Simulation summary

Calculations on Hf2Ti2GeSi [P4mm] with DFT (PBEsol) yield a bulk modulus of 146 GPa. With r2SCAN+U, we obtain for Ca2Fe3O8 [P-1] a bulk modulus of 123 GPa.